DFT results

rhombohedral Ba2CaB2O6 in R-3m by r2SCAN -> unit cell volume (hexagonal axes, 33 atoms) 457.6 Å³
monoclinic Gd7V8MoF48 in C2/m by r2SCAN+U -> unit cell volume (Z = 2) 2140 Å³, volume per atom 16.72 Å³
triclinic Cu5O4F in P1 by r2SCAN -> unit cell volume (20 atoms) 219.8 Å³, volume per atom 10.99 Å³
rhombohedral Ta2V3Co in R-3m by LDA -> unit cell volume (hexagonal axes) 245.2 Å³, number of atoms in the cell 18
cubic La3CuCl3 in Pm-3m by r2SCAN -> unit cell volume (Z = 1) 206.6 Å³, volume per atom 29.52 Å³
MgZrN2 in R-3m by r2SCAN -> unit cell volume (hexagonal axes, 12 atoms) 137.3 Å³
tetragonal HfAu2 in I4/mmm by r2SCAN -> unit cell volume (Z = 2) 109.6 Å³
tetragonal Pt5PbP in P4/mmm by r2SCAN -> unit cell volume 115.2 Å³, number of atoms in the cell 7, volume per atom 16.46 Å³